Simulation summary

Q: What does r2SCAN+rVV10 give for CsAuBr₆ [P1̄, triclinic]?
A: The energy above hull (E_hull) is 4 meV per atom, the atomization energy per atom is 2.34 eV/atom, the ρ_calc is 4.98 g/cc and the SOC-corrected formation energy is -0.658 eV/atom.

Q: What does r2SCAN+rVV10 give for K₃LaCe₂Se₆ [C2/m, monoclinic]?
A: The energy above hull (E_hull) is 0.0 meV per atom, the atomization energy per atom is 4.71 eV/atom and the ρ_calc is 4.46 g/cc.

Q: What does r2SCAN+rVV10 give for C₆H₁₃N₃O₉S₂ [P1̄, triclinic]?
A: The energy above hull (E_hull) is 120 meV per atom, the atomization energy per atom is 4.44 eV/atom and the ρ_calc is 1.79 g/cc.

Q: What does r2SCAN+U give for Cs₄Rb₂ZnCoO₅ [Cm, monoclinic]?
A: The energy above hull (E_hull) is 0.0 meV per atom and the ρ_calc is 4.80 g/cc.

Q: What does r2SCAN+U give for Cu₃Fe₂(SeO₃)₆ [P2₁/c, monoclinic]?
A: The energy above hull (E_hull) is 6 meV per atom and the ρ_calc is 4.53 g/cc.

Q: What does DFT (r2SCAN) give for Y(CH₃ON)₂(HCO₂)₃ [C2, monoclinic]?
A: The energy above hull (E_hull) is 121 meV per atom, the atomization energy per atom is 4.88 eV/atom and the ρ_calc is 2.11 g/cc.

Task: estimate the r2SCAN+rVV10 result for K₂GaAlSe₄ [I4̄, tetragonal].
Answer: energy above hull (E_hull) 51 meV per atom, atomization energy per atom 3.61 eV/atom and ρ_calc 3.64 g/cc

Task: estimate the r2SCAN+rVV10 result for CaMgP₂Se₆ [R3, rhombohedral].
Answer: energy above hull (E_hull) 28 meV per atom, atomization energy per atom 3.60 eV/atom and ρ_calc 3.92 g/cc

Task: estimate the DFT (r2SCAN) result for BiInF₆ [R3̄, rhombohedral].
Answer: energy above hull (E_hull) 52 meV per atom, atomization energy per atom 3.90 eV/atom, ρ_calc 5.37 g/cc and SOC-corrected formation energy -2.577 eV/atom

Task: estimate the r2SCAN+U result for ZnCoF5 [P21/c].
Answer: energy above hull (E_hull) 40 meV per atom and ρ_calc 4.38 g/cc

Q: What does DFT (r2SCAN) give for KLiP₂O₆ [C2/c, monoclinic]?
A: The energy above hull (E_hull) is 0.0 meV per atom, the atomization energy per atom is 5.09 eV/atom and the ρ_calc is 2.42 g/cc.

Task: estimate the DFT (r2SCAN) result for CdZn₂(PO₄)₂ [P1̄, triclinic].
Answer: energy above hull (E_hull) 8 meV per atom, atomization energy per atom 4.67 eV/atom and ρ_calc 4.71 g/cc

Q: What does DFT (r2SCAN) give for Ca₂Al [I4/mmm, tetragonal]?
A: The energy above hull (E_hull) is 55 meV per atom, the atomization energy per atom is 2.74 eV/atom and the ρ_calc is 1.90 g/cc.

Task: estimate the DFT (r2SCAN) result for RbKPtC₂ [P3m1, trigonal].
Answer: energy above hull (E_hull) 6 meV per atom, atomization energy per atom 4.67 eV/atom, ρ_calc 4.55 g/cc and SOC-corrected formation energy -0.143 eV/atom

Task: estimate the r2SCAN+U result for AcCrAsO₆ [C2, monoclinic].
Answer: energy above hull (E_hull) 88 meV per atom, ρ_calc 6.43 g/cc and SOC-corrected formation energy -2.433 eV/atom

Q: What does r2SCAN+rVV10 give for Cs3PmHo2S6 [C2/m] (remark: 4f levels left out)?
A: The energy above hull (E_hull) is 5 meV per atom and the ρ_calc is 5.10 g/cc.

Task: estimate the r2SCAN+rVV10 result for BeAl₂Po₄ [I4̄, tetragonal].
Answer: energy above hull (E_hull) 0.0 meV per atom, atomization energy per atom 3.26 eV/atom, ρ_calc 6.78 g/cc and SOC-corrected formation energy -0.117 eV/atom

Task: estimate the r2SCAN+rVV10 result for Ba₂GaSiP [P2₁/m, monoclinic].
Answer: energy above hull (E_hull) 96 meV per atom, atomization energy per atom 3.95 eV/atom and ρ_calc 4.23 g/cc

Q: What does DFT (r2SCAN) give for ZnCm₂Po₂O₆(SO₄)₂ [P1̄, triclinic]?
A: The energy above hull (E_hull) is 0.0 meV per atom, the atomization energy per atom is 4.79 eV/atom, the ρ_calc is 7.10 g/cc, the M_tot is 0.00 μB per formula unit and the SOC-corrected formation energy is -1.914 eV/atom.

Q: What does r2SCAN+rVV10 give for ZrP₂O₆F₂ [P3̄m1, trigonal]?
A: The energy above hull (E_hull) is 0.0 meV per atom, the atomization energy per atom is 5.89 eV/atom and the ρ_calc is 3.24 g/cc.

Task: estimate the r2SCAN+U+rVV10 result for RbCuScBr₆ [P1, triclinic].
Answer: energy above hull (E_hull) 51 meV per atom and ρ_calc 3.95 g/cc

Task: estimate the DFT (r2SCAN) result for Sr₂N₂I [C2/c, monoclinic].
Answer: energy above hull (E_hull) 2 meV per atom, atomization energy per atom 3.99 eV/atom, ρ_calc 4.69 g/cc and SOC-corrected formation energy -1.104 eV/atom

Task: estimate the r2SCAN+rVV10 result for KUTaS6 [P312].
Answer: energy above hull (E_hull) 92 meV per atom, atomization energy per atom 5.01 eV/atom, ρ_calc 4.40 g/cc and SOC-corrected formation energy -1.280 eV/atom

Task: estimate the DFT (r2SCAN) result for Ag₃ZnF₈ [Cm, monoclinic].
Answer: energy above hull (E_hull) 94 meV per atom, atomization energy per atom 2.98 eV/atom and ρ_calc 4.57 g/cc

Q: What does r2SCAN+rVV10 give for Rb₂AsP₂ [Fmmm, orthorhombic]?
A: The energy above hull (E_hull) is 14 meV per atom, the atomization energy per atom is 2.91 eV/atom and the ρ_calc is 3.17 g/cc.

Task: estimate the r2SCAN+U+rVV10 result for AgMo6Br13 [P-1].
Answer: energy above hull (E_hull) 290 meV per atom and ρ_calc 5.28 g/cc

Task: estimate the r2SCAN+rVV10 result for Ba₁₁InAs₉ [Iba2, orthorhombic].
Answer: energy above hull (E_hull) 0.0 meV per atom, atomization energy per atom 3.93 eV/atom and ρ_calc 5.41 g/cc

Q: What does DFT (r2SCAN) give for CsMgPO₄ [Pnma, orthorhombic]?
A: The energy above hull (E_hull) is 0.0 meV per atom, the atomization energy per atom is 5.18 eV/atom and the ρ_calc is 3.49 g/cc.

Q: What does DFT (r2SCAN) give for SrHgF₄ [P4/mmm, tetragonal]?
A: The energy above hull (E_hull) is 11 meV per atom, the atomization energy per atom is 3.88 eV/atom, the ρ_calc is 6.64 g/cc and the SOC-corrected formation energy is -2.905 eV/atom.

Q: What does r2SCAN+rVV10 give for RbSrLaBr₆ [P3̄1c, trigonal]?
A: The energy above hull (E_hull) is 79 meV per atom, the atomization energy per atom is 3.98 eV/atom and the ρ_calc is 3.60 g/cc.

Q: What does r2SCAN+rVV10 give for C₂H₂KN₅O₂ [P2₁/c, monoclinic]?
A: The energy above hull (E_hull) is 560 meV per atom, the atomization energy per atom is 4.38 eV/atom and the ρ_calc is 1.94 g/cc.

Task: estimate the DFT (r2SCAN) result for CrP₂O₈ [C2/c, monoclinic].
Answer: energy above hull (E_hull) 139 meV per atom, atomization energy per atom 4.92 eV/atom and ρ_calc 2.85 g/cc